In₄SeS₅ (Pmmn, no. 59)
functional: r2SCAN+rVV10
density-of-states mass of the electrons: 0.14 mₑ
density-of-states mass of the holes: 2.04 mₑ
electrons' least distance to the next band, among the states near their edge: 1.26 eV
electron mass in the lightest direction: 0.14 mₑ
electron mass in the heaviest direction: 0.16 mₑ
distance from the electrons' edge to the other spin's: 0.00 eV

Bi₂AsS₂ (C2/m, no. 12)
functional: DFT (r2SCAN)
density-of-states mass of the electrons: 0.82 mₑ
density-of-states mass of the holes: 0.32 mₑ
mean hole mass in r2SCAN: 0.31 mₑ
electrons' least distance to the next band, among the states near their edge: 0.07 eV
electron mass in the lightest direction: 0.09 mₑ
electron mass in the heaviest direction: 0.95 mₑ